Simulation summary

We ran r²SCAN on NiAsS (space group Pca21) and found that its unit-cell volume is 182.6 Å³ and its number of formula units Z is 4.

When YCuIn (space group P-62m, no. 189) is calculated with r²SCAN+rVV10, the unit cell volume (Z = 3) is 185.8 Å³ and the volume per atom is 20.64 Å³.

We ran r²SCAN on TaNb2C3 (space group P-62c, no. 190) and found that its cell volume V is 146.0 Å³ and its number of formula units Z is 2.

We ran GGA-PBEsol on AlGa4P2As3 (space group Cm, no. 8) and found that its unit cell volume is 433.4 Å³ and its number of formula units Z is 2.

We ran HISS on La3CoSb (space group Pm-3m, no. 221) and found that its volume of the conventional unit cell is 146.0 Å³ and its number of atoms in the cell is 5.

We ran GGA-PBEsol on Sr2ZrTiO6 (space group P4/mcc, no. 124) and found that its unit cell volume is 255.9 Å³ and its number of formula units Z is 2.

We ran LAK on rock-salt VN and found that its cell volume V (8 atoms) is 71.04 Å³ and its volume per atom is 8.880 Å³.

We ran GGA-PBEsol on ordered Hf0.8Ti0.2C (space group C2/m, no. 12) and found that its unit-cell volume (20 atoms) is 237.5 Å³.